Computed values

DFT (r2SCAN) run on IrMn3Sc2 (C2/m, #12) finished: Drude plasma energy ħΩ_p = 3.34 eV, root mean square (RMS) electron velocity on the Fermi surface = 3.10 ×10⁵ m/s, ρλ = 14.8 ×10⁻¹⁶ Ω m², smallest intraband plasma frequency = 3.16 eV, maximum plasma energy ħω_p = 3.60 eV, ρλ along the most favorable axis = 12.1 ×10⁻¹⁶ Ω m²
DFT (r2SCAN) run on Nb2Rh5Zr (Pbam, #55) finished: unscreened intraband plasma energy = 3.04 eV, minimum unscreened plasma energy over polarizations = 2.67 eV, first (lowest) plasmon energy = 10.53 eV, solar energy absorption of an opaque layer = 39 %, luminous transmittance of a 10 nm thick film = 15 %, spectral extent of optical hyperbolicity = 0.00 eV
DFT-PBEsol run on MgP4Si2Zn (Cm, #8) finished: bulk elastic modulus = 80 GPa
hybrid DFT (HSE06) run on orthorhombic SiSr2 finished: calculated minimum direct energy gap = 0.79 eV, calculated E_gap with SO coupling = 0.79 eV
DFT (r2SCAN) run on Ca2MgPd3 (R-3m, #166) finished: partial DOS of Ca 3d states at E_F per eV and Ca atom = 0.24, partial DOS of Pd 4d states at E_F per eV and Pd atom = 0.10
DFT-PBEsol run on Al2PTi6 (P-62m, #189), neutral phosphorus-on-aluminum antisite, cell size N_atoms = 54 finished: DOS near E_F (about ±0.4 eV) = 0.923 states/eV per atom
r²SCAN+rVV10 run on tetragonal ZnP2 (001) deposited on cubic Rb2SnCl6 (100) finished: work of separation W_sep = 0.218 J/m², shortest distance across the interface = 2.64 Å, interface dipole = 1.28 eV
r²SCAN+rVV10 run on BaTe2 (Pnma, #62) finished: shortest Te–Te distance = 3.02 Å, minimum Ba–Te interatomic distance = 3.50 Å
r²SCAN+rVV10 run on Bi3LaMg2 (Pmc21, #26) finished: imaginary part of the dielectric constant due to interband transitions at 3 eV = 17, imaginary part of the dielectric constant due to interband transitions at 5 eV = 7.9
r²SCAN+rVV10 run on Cl9CuMg2Rb3 (C2/m, #12) finished: m_e* = 4.60 m_0
hybrid DFT (HSE06) run on amorphous Ta2O5, Si on O's site, mean over sites (remark: this method failed its lab check; a learned potential made the glass) finished: effective correlation energy U for charge state 0 = 0.76 eV, effective correlation energy U for charge state -1 = -0.15 eV
hybrid DFT (HSE06) run on MgO3Zn2(100) surface (Imm2, #44), MgO3Zn2-terminated, with MgO3Zn2 beneath, from the bulk band edges finished: surface IP = 6.74 eV
DFT (r2SCAN) run on MoTi2 (C2/m, #12) finished: bulk elastic modulus = 151 GPa
r²SCAN+rVV10 shifted to the HSE06 gap run on Au3NbTe2Se2 (Cmm2) finished: calculated blueshift of the absorption onset from the bandgap = 0.38 eV, direct absorption onset at α = 10 μm⁻¹ = 2.12 eV, α at 589 nm (direct transitions only) = 9.3 per μm, theoretical maximum power conversion efficiency of a 0.5 μm thick solar cell from direct absorption = 19.0 %
r²SCAN+rVV10 run on rhombohedral Y2C (0001) deposited on cubic PbSe (100) finished: shortest distance across the interface = 2.82 Å, interface dipole = -0.52 eV
r²SCAN+rVV10 run on a-Zr0.57Ta0.27Si0.1Nb0.06Ox (remark: a learned potential made the glass) finished: mean Born effective charge of niobium = 5.58 e, mean Born effective charge of oxygen = -2.43 e, mean Born effective charge of silicon = 3.69 e, mean Born effective charge of tantalum = 5.76 e, mean Born effective charge of zirconium = 5.22 e
r²SCAN + spin-orbit coupling run on Ba2ZnBiAs (P21/m) (remark: The undoped crystal's own electrons and holes change the coefficient by 10 μV/K or more up to 10¹⁸ per cm³ at 600 K and up to 10¹⁹ at 900 K, and the second set's often at heavier doping and lower temperature too. Those values hang on the gap, and on giving electrons and holes the same relaxation time. r2SCAN usually makes a gap too narrow. HSE06 gives these bands a gap of 0.57 eV) finished: intrinsic Seebeck coefficient at room temperature with DOS scattering = 634 uV/K, intrinsic Seebeck coefficient at 600 K with DOS scattering = 323 uV/K, intrinsic Seebeck coefficient at 900 K with DOS scattering = 218 uV/K
r²SCAN, at 300 K with vibrations run on BiLa6Mg23 (Fm-3m, #225) finished: r2SCAN volume at room temperature including vibrational effects = 27.07 A^3/atom
DFT (r2SCAN) run on Ga6YZn6 (Immm, #71) finished: bulk elastic modulus = 77 GPa
DFT (r2SCAN) run on MgMnNiRh (F-43m, #216) finished: 450 nm reflectance = 45 %, 550 nm reflectance = 55 %, 633 nm reflectance = 57 %, 650 nm reflectance = 58 %
DFT-PBEsol run on Al8CdMgSr2 (Immm, #71) finished: mass density = 3.337 g/cm^3, nearest-neighbor distance averaged over all atoms = 2.851 Å, a-axis length = 4.662 Å, cell length b = 8.004 Å, cell length c = 14.08 Å, average distance between Mg and its 12 nearest neighbours = 3.043 Å
r²SCAN+U run on Y2NiPdO6 (P21/c) finished: effective mass of electrons along the crystallographic b axis = 2.6 m_0, effective mass m_n* for electrons 12° away from the a axis = 8.5 m_0, m_e* at 12° from the ab-plane normal = 18 m_0
DFT (r2SCAN) run on KZn13 (Fm-3c, #226), spin-orbit: if heavy finished: minimum over directions of the phonon-limited resistivity ρ at room temperature (r2SCAN, with SOC correction if any) = 14.02 μΩ·cm, resistivity along the most resistive direction divided by that along the least resistive (r²SCAN, any spin-orbit correction included) = 1.00, resistivity due to phonon scattering at 77 K, calculated with Ziman's formula = 2.38 μΩ·cm, d ln ρ_e-ph/dT at room temperature (r2SCAN, SOC-corrected where applicable) = 0.356 % per K, τ_Drude (300 K, r2SCAN, SOC-corrected where applicable) = 26.6 fs, ω_p (r2SCAN + SOC correction, if any) = 3.62 eV
DFT (r2SCAN) run on Cd2OS (P3m1), at 1 GPa finished: volumetric strain = -1.276 %